Computed values

Ca4SnW2O12 (R-3) by a learned potential, harmonic, on a structure that the potential relaxed and DFT didn't -> MLIP ratio of the top to the bottom of the first phonon gap (1 if gapless) 1.11, vibrational zero-point energy calculated with a machine learning force field 66.1 meV atom⁻¹, S_vib (298 K, MLIP) 388 J/(mol K)
ScTiBe2Ge2 (P63/mmc), element: Ge by a learned potential, harmonic, on a structure that the potential relaxed and DFT didn't -> MLIP ratio of the top to the bottom of the first phonon gap (1 if gapless) 2.02, vibrational zero-point energy calculated with a machine learning force field 55.0 meV atom⁻¹, S_vib (298 K, MLIP) 136.2 J/(mol K), centroid of the Ge partial VDOS from a machine-learned force field (MLFF) 190 1/cm, one-dimensional root-mean-square displacement of germanium at 298 K (MLIP) 0.068 Å
Ag3SO4 (Fm-3m) by PET-MAD, harmonic (on a structure that the potential relaxed and DFT didn't) -> MLIP ratio of the top to the bottom of the first phonon gap (1 if gapless) 1.98, vibrational zero-point energy calculated with a machine learning force field 65.3 meV atom⁻¹, S_vib (298 K, MLIP) 221.6 J/(mol K), harmonic phonon heat capacity at 298 K calculated with a machine-learned potential 152.0 J/(mol K)
SnGeRu2Se2 (Pm), element: Sn by a learned potential, harmonic, on a structure that the potential relaxed and DFT didn't -> MLIP ratio of the top to the bottom of the first phonon gap (1 if gapless) 1, vibrational zero-point energy calculated with a machine learning force field 35.5 meV atom⁻¹, S_vib (298 K, MLIP) 178.8 J/(mol K), centroid of the Sn partial VDOS from a machine-learned force field (MLFF) 153 1/cm, one-dimensional root-mean-square displacement of tin at 298 K (MLIP) 0.067 Å
Y2Zr3O9 (P1) by a learned potential, harmonic, on a structure that the potential relaxed and DFT didn't -> MLIP ratio of the top to the bottom of the first phonon gap (1 if gapless) 1, vibrational zero-point energy calculated with a machine learning force field 67.0 meV atom⁻¹, S_vib (298 K, MLIP) 256 J/(mol K)
Mn2BeB2 (P4/mbm) by a learned potential, harmonic, on a structure that the potential relaxed and DFT didn't -> MLIP ratio of the top to the bottom of the first phonon gap (1 if gapless) 1.03, vibrational zero-point energy calculated with a machine learning force field 88.5 meV atom⁻¹, S_vib (298 K, MLIP) 56.0 J/(mol K)
BeVO2(PO4) (P1) by a learned potential, harmonic, on a structure that the potential relaxed and DFT didn't -> MLIP ratio of the top to the bottom of the first phonon gap (1 if gapless) 1.02, vibrational zero-point energy calculated with a machine learning force field 98.4 meV atom⁻¹, S_vib (298 K, MLIP) 139.5 J/(mol K)
NaF2 (P-1) by a learned potential, harmonic, on a structure that the potential relaxed and DFT didn't -> MLIP ratio of the top to the bottom of the first phonon gap (1 if gapless) 2.25, vibrational zero-point energy calculated with a machine learning force field 42.4 meV atom⁻¹, S_vib (298 K, MLIP) 94.8 J/(mol K)